At the TPSSh level, Sr2Ca2Sb2S (I4/mmm) shows a volume of the unit cell (14 atoms) of 464.9 Å³.
At the PBEsol level, EuPdCdIn (F-43m) shows a volume of the unit cell of 346.2 Å³ and a number of formula units Z of 4.
According to HSE06, HgCd2ZnSb4 (P21) has a volume of the unit cell of 451.7 Å³, a number of formula units Z of 2 and a volume per atom of 28.23 Å³.
At the PET-MAD-S 1.6 (machine-learned potential) level, CsPbBr2I (P4/mmm) shows a volume of the unit cell of 223.9 Å³ and a number of atoms in the cell of 5.
At the r²SCAN level, ErNiSi3 (Cmmm) shows a volume of the unit cell of 318.4 Å³ and a number of atoms in the cell of 20.
At the SevenNet-0 (machine-learned potential) level, zirconium oxysulfide (I-4m2) shows a volume of the unit cell (Z = 4) of 238.8 Å³ and a volume per atom of 19.90 Å³.
At the AM05 level, MgPt2Ni (Cmmm) shows a volume of the unit cell of 110.3 Å³ and a number of formula units Z of 2.
At the LDA level, beta′-AgZn (Pm-3m) shows a volume of the unit cell of 29.29 Å³ and a number of atoms in the cell of 2.
According to PBEsol, Pd7Ge (Fm-3m) has a volume of the unit cell of 464.8 Å³ and a number of formula units Z of 4.
According to PBE+U, Ba2TmVO6 (Fm-3m) has a volume of the unit cell of 566.8 Å³ and a number of atoms in the cell of 40.
At the PBE+D3(BJ) level, Ti2N2ClBr (Pmm2) shows a volume of the unit cell of 103.9 Å³ and a number of atoms in the cell of 6.
According to r2SCAN+rVV10, Ca2CuSi (R3m) has a volume of the unit cell (hexagonal axes) of 323.3 Å³ and a number of atoms in the cell of 12.
According to r2SCAN+rVV10, Fe2As (P4/nmm) has a volume of the unit cell of 82.68 Å³, a number of atoms in the cell of 6 and a volume per atom of 13.78 Å³.
At the r²SCAN level, Hf2NbWC4 (R-3m) shows a volume of the unit cell (hexagonal axes, 48 atoms) of 551.5 Å³ and a volume per atom of 11.49 Å³.
At the r²SCAN level, Ti2Ag (I4/mmm) shows a volume of the unit cell (Z = 2) of 102.5 Å³.
At the r2SCAN+rVV10 level, RbAgAu2S2 (C2/m) shows a volume of the unit cell of 316.1 Å³, a number of atoms in the cell of 12 and a volume per atom of 26.34 Å³.
According to r²SCAN, Mo2GaAlGe2 (C2) has a volume of the unit cell of 179.9 Å³ and a number of formula units Z of 2.
According to PBE+D3(BJ), h-magnesia (P6_3/mmc) has a volume of the unit cell (Z = 2) of 45.67 Å³.
At the r²SCAN level, Cs2RbKCl3F (Pm) shows a volume of the unit cell of 280.6 Å³ and a number of formula units Z of 1.
According to r²SCAN, RbAu5 (P6/mmm) has a volume of the unit cell of 131.8 Å³ and a number of formula units Z of 1.
At the PBEsol level, ordered CdSe0.75Te0.25 (R-3m) shows a volume of the unit cell (hexagonal axes) of 562.1 Å³ and a number of atoms in the cell of 24.
According to r²SCAN, HfCo2B2 (I4/mmm) has a volume of the unit cell of 100.0 Å³, a number of atoms in the cell of 10 and a volume per atom of 10.00 Å³.
According to EAM (force field), PdCuAl2 (P-3m1) has a volume of the unit cell (4 atoms) of 69.49 Å³ and a volume per atom of 17.37 Å³.
According to r2SCAN+U, MgMnP2O7 (P-1) has a volume of the unit cell (22 atoms) of 242.2 Å³.